Sn3As3P (100) (I213) by r2SCAN meta-GGA -> surface ionization energy 5.03 eV
InAlAsSb (110) (Pmn21), 7.5 Å film by r2SCAN meta-GGA -> surface ionization energy 5.20 eV
LiAlP2S6, Se atom occupying a P lattice site (Se_P) in a sheet, 1 in 8 by HSE06 hybrid DFT (remark: doubtful) -> ionization energy 6.10 eV
La3ONSe2 (C2/m), (20-1) surface, ending in O over La, from the bulk band edges by r2SCAN meta-GGA -> surface ionization energy 4.53 eV
Na2ZnPH (100) (P21/m), 12.0 Å film by HSE06 hybrid DFT -> surface ionization energy 2.52 eV
Pb2Ti3O8 (C2/m), (100) surface by r2SCAN meta-GGA -> surface ionization energy 5.11 eV
Sr2VN3 (010) (C2/c), 2 Sr termination above 2 N, from the bulk band edges by HSE06 hybrid DFT -> surface ionization energy 2.71 eV
Cs2NaCo(CN)6 (P21/c), (010) surface, ending in N over N, C and C, from the bulk band edges by r2SCAN meta-GGA -> surface ionization energy 7.87 eV
beta-cristobalite silica (110) (Fd-3m), half a layer of O termination above SiO, from the bulk band edges by HSE06 hybrid DFT -> surface ionization energy 11.29 eV; vs expt.: SiO2 (amorphous): surface ionisation energy 9.4 eV
ordered AlP0.5As0.5 (110) (I-42d), 5.9 Å film by HSE06 hybrid DFT -> surface ionization energy 5.92 eV
KNaZnSe2, (001) film, about 8 Å thick (on the ordered crystal's own axes) by r2SCAN meta-GGA -> ionization energy 4.82 eV
PdGeSe4 (P2/m), sheet, 1 layer by DFT-LDA -> surface ionization energy 5.63 eV